Computed values

Co2MnB4 [Immm, No. 71], moments aligned in the same direction by HISS → calculated band gap 0.00 eV
AlAgSiS4 [I-4, No. 82], under biaxial strain of +1% in the (001) plane by N12 → calculated band gap 3.19 eV
AlNb3N2 [P6_3/mmc, No. 194], (0001) in-plane biaxial strain of -3%, no out-of-plane cell relaxation by HISS → calculated band gap 0.00 eV
PbTl2Ca7N2 [Cmmm, No. 65] by DFT-r2SCAN → calculated band gap 0.00 eV